DFT results

CuGe3As4 in Pmn21; PET-OMat-S (machine-learned potential); shear modulus (Hill average) 18.51 GPa; Young's modulus (Hill average) 49.99 GPa; Poisson's ratio (Hill average) 0.350; longitudinal speed of sound in a polycrystal 3.978 km/s; transverse speed of sound in a polycrystal 1.909 km/s; elastic Debye temperature 222.3 K
Na3PuBr6 in R3, No. 146; r2SCAN+rVV10; electron density of states mass 20 m_e; effective density of conduction states at 300 K 2.3e+21 per cm³; distance to the next conduction band of its spin 0.00 eV; distance to the conduction bottom of the other spin 1.68 eV; hole density of states mass 23 m_e; effective density of valence states at 300 K 2.7e+21 per cm³
YCuSc4S8 in R3m; r2SCAN; hole mass (in the ab plane) 2.4 m_e; hole mass (along c) 5.2 m_e
Ba2SrCaO4 in P2/m; r2SCAN; mean Bader basin volume (Ba) 23.5 Å³; mean Bader basin volume (Sr) 17.0 Å³; mean Bader basin volume (Ca) 13.1 Å³; mean Bader basin volume (O) 17.2 Å³